DFT results

At the r²SCAN+U+rVV10 shifted to the HSE06 gap level, Cl6 Cs1 Li1 Mn1 (P312, no. 149) shows an ordinary index no at 589 nm (E ⊥ c) of 2.11 and a n (E ∥ c, λ = 589 nm) of 2.03.
According to r²SCAN+rVV10 shifted to the HSE06 gap, Br6 Er1 Tl3 (C2, no. 5) has a 589 nm index of refraction with vibration direction nearly normal to (001) of 2.01, an index of refraction at 8° to the a-axis for a wavelength of 589 nm of 2.09 and a refractive index nb at 589 nm of 2.10.
At the r²SCAN+rVV10 shifted to the HSE06 gap level, Hg5Re2O10 (P21/c) shows an index of refraction at 38° to the a-axis for a wavelength of 589 nm of 2.26, a refractive index at 589 nm at 46° to the c axis of 2.41 and a refractive index nb at 589 nm of 2.59.
At the r²SCAN shifted to the HSE06 gap level, Au2 O8 Sr5 (I4/mmm, no. 139) shows an ordinary index no at 589 nm (E ⊥ c) of 2.21 and a n (E ∥ c, λ = 589 nm) of 1.96.
According to r²SCAN shifted to the HSE06 gap, Ir1 K2 Na1 O4 (I4̄, no. 82) has an ordinary index no at 589 nm (E ⊥ c) of 2.06 and a n (E ∥ c, λ = 589 nm) of 1.49.
At the r²SCAN+U+rVV10 shifted to the HSE06 gap level, Br5 Co1 K2 (I4mm, no. 107) shows an ordinary index no at 589 nm (E ⊥ c) of 0.71 and a n (E ∥ c, λ = 589 nm) of 1.56.
At the r²SCAN+rVV10 shifted to the HSE06 gap level, KTlReBr6 (P-31c) shows an ordinary index no at 589 nm (E ⊥ c) of 2.15 and a n (E ∥ c, λ = 589 nm) of 2.17.
At the r²SCAN shifted to the HSE06 gap level, Cd1 Cs1 F6 Y1 (Imma, no. 74) shows a refractive index for 589 nm light polarised parallel to the a-axis of 1.44, a refractive index nb at 589 nm of 1.43 and a n (E ∥ c, λ = 589 nm) of 1.44.
At the r²SCAN+rVV10 shifted to the HSE06 gap level, As1 Bi1 Ca4 I2 (P2/m, no. 10) shows a refractive index at 589 nm at 10° to the c axis of 2.81, a refractive index nb at 589 nm of 2.93 and a refractive index at 589 nm nearly normal to the bc plane of 3.00.
At the r²SCAN+rVV10 shifted to the HSE06 gap level, Br4 Nb1 Rb1 S1 (C2, no. 5) shows an index of refraction at 53° to the a-axis for a wavelength of 589 nm of 2.28, a refractive index at 589 nm at 33° to the c axis of 2.34 and a refractive index nb at 589 nm of 2.43.
At the r²SCAN+rVV10 shifted to the HSE06 gap level, La2 Se4 Sr1 (Pnma, no. 62) shows a refractive index for 589 nm light polarised parallel to the a-axis of 2.76, a refractive index nb at 589 nm of 2.73 and a n (E ∥ c, λ = 589 nm) of 2.74.
According to r²SCAN+rVV10 shifted to the HSE06 gap, TlLaI (R-3m) has an ordinary index no at 589 nm (E ⊥ c) of 3.93 and a n (E ∥ c, λ = 589 nm) of 3.60.
At the r²SCAN+U+rVV10 shifted to the HSE06 gap level, RbTi2Br6 (C2/m) shows a refractive index nb at 589 nm of 1.51, a 589 nm index of refraction with vibration direction nearly normal to (001) of 1.88 and an index of refraction at 8° to the a-axis for a wavelength of 589 nm of 1.92.
According to r²SCAN+U shifted to the HSE06 gap, Fe1 Ge2 O7 Sr2 (P2₁2₁2, no. 18) has a refractive index for 589 nm light polarised parallel to the a-axis of 1.78, a refractive index nb at 589 nm of 1.78 and a n (E ∥ c, λ = 589 nm) of 1.81.
According to r²SCAN shifted to the HSE06 gap, Li2PrNpO2Se2 (P4mm) has an ordinary index no at 589 nm (E ⊥ c) of 2.43 and a n (E ∥ c, λ = 589 nm) of 2.44.
At the r²SCAN+rVV10 shifted to the HSE06 gap level, Cs3 Pu1 Se6 Y2 (C2/m, no. 12) shows a 589 nm index of refraction with vibration direction nearly normal to (001) of 2.16, an index of refraction at 5° to the a-axis for a wavelength of 589 nm of 2.27 and a refractive index nb at 589 nm of 2.28.
At the r²SCAN shifted to the HSE06 gap level, Au1 Ge1 S3 Sc1 (Cmcm, no. 63) shows a refractive index for 589 nm light polarised parallel to the a-axis of 4.35, a refractive index nb at 589 nm of 5.06 and a n (E ∥ c, λ = 589 nm) of 4.32.
According to r²SCAN shifted to the HSE06 gap+SOC, Bi2 Ca1 S4 (Pnma, no. 62) has a refractive index for 589 nm light polarised parallel to the a-axis of 3.87, a refractive index nb at 589 nm of 3.70 and a n (E ∥ c, λ = 589 nm) of 3.67.
According to r²SCAN shifted to the HSE06 gap, O4 Pd1 Te1 (Pbcn, no. 60) has a refractive index for 589 nm light polarised parallel to the a-axis of 2.96, a refractive index nb at 589 nm of 2.26 and a n (E ∥ c, λ = 589 nm) of 2.37.
According to r²SCAN shifted to the HSE06 gap+SOC, PbIBr (lead bromoiodide) (P3m1, no. 156) has an ordinary index no at 589 nm (E ⊥ c) of 2.74 and a n (E ∥ c, λ = 589 nm) of 2.56.
At the r²SCAN shifted to the HSE06 gap level, Nb1 O6 Ti1 Y1 (P2₁/c, no. 14) shows a refractive index at 589 nm at 20° to the c axis of 2.16, an index of refraction at 19° to the a-axis for a wavelength of 589 nm of 2.21 and a refractive index nb at 589 nm of 2.29.
At the r²SCAN+rVV10 shifted to the HSE06 gap level, Bi1 Cl6 Ir1 (C2, no. 5) shows a refractive index along c* at a wavelength of 589 nm of 2.08, a refractive index nb at 589 nm of 2.19 and a refractive index for 589 nm light polarised parallel to the a-axis of 2.20.
According to r²SCAN+rVV10 shifted to the HSE06 gap, Cl8 H2 Ru1 Tl1 (P1̄, no. 2) has an index of refraction at 42° to the a-axis for a wavelength of 589 nm of 1.98, a refractive index at 589 nm in a direction 37° from the b axis of 2.07 and a refractive index along c* at a wavelength of 589 nm of 2.74.
At the r²SCAN+rVV10 shifted to the HSE06 gap level, Ag1 I3 K2 (Pnma, no. 62) shows a refractive index for 589 nm light polarised parallel to the a-axis of 1.96, a refractive index nb at 589 nm of 1.97 and a n (E ∥ c, λ = 589 nm) of 1.95.